Simulation summary

Compound & Symmetry & System & Functional & Remark & Result & measured \\
\hline
Ni3RuY4 & P4/mmm & - & r²SCAN & - & volume per atom 19.2 Å^3/atom & - \\
LiFeHfSnO6 & R3 & - & TASK & not the ground state & total magnetic moment per atom 0.50 Bohr magnetons per atom & - \\
(100) As2O2Sr2Zn3 surface & I4/mmm & 6.1 Å thick film & HSE06 & - & surface ionization potential 4.21 eV & - \\
B4UW & Cmmm & Sr-for-U substitution (Sr_{U}), on 1 of 4 sublattice sites & LDA & doubtful: it includes the strain energy of another functional's geometry & substitution energy 1.64 eV & - \\
BiPdSb & P213 & - & r²SCAN & - & volume per atom 24.5 Å^3/atom & - \\
cubic Na2S(111)/tetragonal BaS3(100) interface, fit 2 & - & - & r2SCAN+rVV10 & - & work of interfacial separation 0.309 J m-2; shortest interfacial contact distance 2.66 Å; interface dipole barrier -0.960 eV & - \\
cotunnite-type stannous chloride & - & - & BEEF-vdW & - & theoretical minimum direct band gap 3.30 eV & band gap = 3.9 eV \\
La3Mg2O9Sb & P21/c & - & r²SCAN & - & E_hull 0.0 meV/atom; E_coh 6.00 eV atom⁻¹; density 6.38 g/cm3; formation energy E_f calculated with spin–orbit coupling (SOC) -3.108 eV atom⁻¹ & - \\
Ni2Sc3Zn & P4/mmm & biaxially strained by +2.4% in the (100) plane & PET-OMat-S (machine-learned potential) & - & wavenumber of the lowest-lying optical phonon at the Brillouin zone centre (negative if imaginary) 86.88 1/cm & - \\
BaMgN2Rh2 & P4/mmm & constrained to the CaMgRh2N2 lattice & HSE12s & without LO-TO splitting & ω_max(Γ) 852 1/cm & - \\
diamond cubic silicon & - & Al–Pt defect pair (Al_{Si}–Pt_{Si}) & HSE06 & another spin is within 0.1 eV & M_tot (q = -1) 0 μ_B & - \\
MoIn4 & Im-3m & - & r²SCAN & - & average atomic basin volume of molybdenum from Bader analysis 20.2 Å^3; average atomic basin volume of indium from Bader analysis 27.1 Å^3 & - \\
Al3As5Ba3 & R-3c & As-on-Al antisite defect (As_{Al}), 36f lattice site located at 0.03, 0.48, 0.05 & DD-RSH-CAM & further charges may be stable & charge-state transition level (+2/0) referenced to the VBM 0.35 eV; charge-state transition level (+2/0) under the CBM 1.74 eV; acceptor ionization energy (0/-1) 1.41 eV; charge-state transition level (0/-1) under the CBM 0.69 eV; charge-state transition level (-1/-2) referenced to the VBM 1.41 eV; charge-state transition level (-1/-2) under the CBM 0.69 eV & - \\
Co7Pd2Y3 & R-3m & - & HSE06 & - & D(E) averaged from about 0.4 eV below to about 0.4 eV above EF 0.371 states/eV per atom; electron spin polarization in an energy window around EF -2.12 %; maximum site-projected spin moment 2.124 μ_B & - \\
Sr2IrSn2 & C2/m & - & r²SCAN & - & CIE L* 72; CIE 1976 a* coordinate 0.00; CIELAB b* 2; C*ab 2 & - \\
BaGaRh & P213 & - & r²SCAN & - & theoretical electronic band gap 0.00 eV & - \\